| Crystal | Symmetry | Theory | Result |
|---|---|---|---|
| CdYAuGa | F-43m, no. 216 | DFT-HSE06 | unit cell volume (16 atoms) 330.9 Å³ |
| Pd3Pt5Ag | Imm2, no. 44 | HSE12s | unit cell volume 272.7 Å³; number of formula units Z 2 |
| Lu2GeO2 | I4/mmm, no. 139 | MACE-MPA-0 (machine-learned potential) | unit cell volume 168.5 Å³; number of atoms in the cell 10; volume per atom 16.85 Å³ |
| V3GaC2 | P63/mmc | DFT-PBEsol | unit cell volume (12 atoms) 127.3 Å³; volume per atom 10.61 Å³ |
| YRh3P | I4mm | DFT-PBEsol | unit cell volume 160.2 Å³; number of formula units Z 2 |
| orthorhombic MgGeN2 | Pna21 | r²SCAN+D3(BJ) | unit cell volume 187.5 Å³; number of atoms in the cell 16 |
| Co2Al3 | P-3m1, no. 164 | DFT-r2SCAN | unit cell volume (5 atoms) 66.90 Å³ |
| HfRhGa | P-62m, no. 189 | optB88-vdW | unit cell volume 151.9 Å³; number of atoms in the cell 9; volume per atom 16.88 Å³ |
| SnPtS4 | Imma, no. 74 | DFT-HSE06 | unit cell volume (Z = 4) 529.8 Å³ |
| ZrNbAs | I4/mmm, no. 139 | TM | unit cell volume 217.7 Å³; number of formula units Z 4; volume per atom 18.14 Å³ |
| SmRhBi | F-43m, no. 216 | DFT-PBE | unit cell volume (Z = 4) 307.9 Å³ |
| CsCaHCl2 | P4/mmm, no. 123 | DFT-HSE06 | unit cell volume 139.3 Å³; number of formula units Z 1 |